Q: What does r2SCAN meta-GGA give for monoclinic La2NpHfN4 (space group P2/m)?
A: The formation energy is -1.67 eV atom⁻¹.

Task: estimate the r2SCAN meta-GGA result for monoclinic Th3Au2Si4 (space group C2/m).
Answer: 6d-projected local density of states at the Fermi level per eV per thorium atom 0.36, 5f-projected local density of states at the Fermi level per eV per thorium atom 0.19, 5d-projected local density of states at the Fermi level per eV per gold atom 0.041 and 3p-projected local density of states at the Fermi level per eV per silicon atom 0.081

Q: What does r2SCAN meta-GGA give for BaSrPtO4 (space group I4mm)?
A: The Pt–O nearest-neighbor distance is 2.02 Å, the Sr–O nearest-neighbor distance is 2.51 Å and the Ba–O nearest-neighbor distance is 2.54 Å.

Task: estimate the rVV10 result for tetragonal BaMg2PtAu (space group I4mm).
Answer: formation energy -0.76 eV atom⁻¹